Computed values

Mg2Zn2OTe3 (space group Cm, #8) by r2SCAN meta-GGA -> hole effective mass (harmonic mean over directions) 0.291 m_0
BaCdTiSe4 (space group P21/m, #11) by DFT (PBEsol) -> hole effective mass (harmonic mean over directions) 0.892 m_0
Be2SnGeSb4 (space group I-4, #82) by r2SCAN meta-GGA (remark: doubtful: the gap is so narrow that the bands may be inverted) -> hole effective mass (harmonic mean over directions) 0.134 m_0
Ga7P6Sb (space group R3m, #160) by r2SCAN meta-GGA (remark: doubtful: the gap is so narrow that the bands may be inverted) -> hole effective mass (harmonic mean over directions) 0.221 m_0
Mg5S2Se3 (space group Imm2, #44) by SOGGA -> hole effective mass (harmonic mean over directions) 0.883 m_0
SrLi2O2 (space group I41/amd, #141) by vdW-DF-C09 (remark: doubtful) -> hole effective mass (harmonic mean over directions) 1.727 m_0
Al3GaSe6 (space group Cm, #8) by HSE06 hybrid DFT -> hole effective mass (harmonic mean over directions) 0.555 m_0, formation energy referenced to the I41md phases of Ga2Se3 and Al2Se3 0.974 meV atom⁻¹
PbMgSeTe (space group Pmn21) by r2SCAN meta-GGA (remark: doubtful) -> hole effective mass (harmonic mean over directions) 1.083 m_0
Cs3KS2 (space group P-4m2) by r2SCAN meta-GGA -> hole effective mass (harmonic mean over directions) 2.214 m_0
C16H6F4N2O2 (space group P21/c, #14), under 4 GPa pressure by rVV10 (remark: doubtful) -> hole effective mass (harmonic mean over directions) 2.893 m_0
YGa6AlN8 (space group P-42m, #111) by r2SCAN meta-GGA -> hole effective mass (harmonic mean over directions) 2.151 m_0
HfZr2S5Te (space group P1, #1), ε_biax = +1% in the (001) plane by r2SCAN+D3(BJ) -> hole effective mass (harmonic mean over directions) 0.786 m_0, energy difference ΔE with respect to the unstrained lattice 2.223 meV atom⁻¹, mean in-plane stress σ_∥ (positive = tensile) 1.466 GPa
Mg3Zn3S5Se (space group P1, #1), +2.4% uniaxial deformation along [100], cell otherwise fixed by r2SCAN meta-GGA -> hole effective mass (harmonic mean over directions) 0.597 m_0, energy difference ΔE with respect to the unstrained lattice 3.752 meV atom⁻¹, applied uniaxial stress (σ > 0 for tension) 2.406 GPa
InAsSSe2 (space group P3m1, #156) by r2SCAN meta-GGA (remark: doubtful) -> hole effective mass (harmonic mean over directions) 0.567 m_0
InGaSeTe (space group P63mc, #186) by r2SCAN+rVV10 -> hole effective mass (harmonic mean over directions) 0.226 m_0
Mg5ZnSSe2Te3 (space group Pm, #6) by r2SCAN+D4 -> hole effective mass (harmonic mean over directions) 0.707 m_0